## SnS2 in P-6m2
DFT-LDA results
volume of the conventional unit cell: 196.1 Å³
number of atoms in the cell: 9

## ZrTiPt₂Cu₂In₂ in P4̄m2, no. 115
GGA-PBEsol results
volume of the conventional unit cell: 129.9 Å³
number of atoms in the cell: 8
volume per atom: 16.24 Å³

## LiSi3BO8 in P1
r²SCAN results
volume of the conventional unit cell: 294.6 Å³
number of atoms in the cell: 26

## lithium trihydrogen selenite (Li(H₂SeO₃)(HSeO₃)) in Pc, no. 7
vdW-DF-cx results
volume of the conventional unit cell: 256.6 Å³
number of atoms in the cell: 24

## diamond-cubic germanium
GGA-PBE results
volume of the conventional unit cell (8 atoms): 191.7 Å³

## CaPt₄O₅ in I4/m, no. 87
r2SCAN+rVV10 results
volume of the conventional unit cell: 279.6 Å³
number of atoms in the cell: 20

## GeSi₁₁ in C2, no. 5
r²SCAN results
volume of the conventional unit cell: 487.4 Å³
number of atoms in the cell: 24
volume per atom: 20.31 Å³

## Ti2N2Se in P-3m1
vdW-DF2 results
volume of the conventional unit cell (5 atoms): 70.06 Å³
volume per atom: 14.01 Å³